Within r²SCAN, Rh2IrPt (space group #166) is found to have a resistivity times mean free path along worst axis of 5.85 ×10⁻¹⁶ Ω m².